Simulation summary

| formula | space group | theory | result |
|---|---|---|---|
| ScMo₂AlC₂ MAX phase | - | r2SCAN | unit cell volume (Z = 2) 152.8 Å³ |
| trigonal CdPbPo₂ | P3m1 | r2SCAN+rVV10 | unit cell volume (4 atoms) 151.0 Å³ |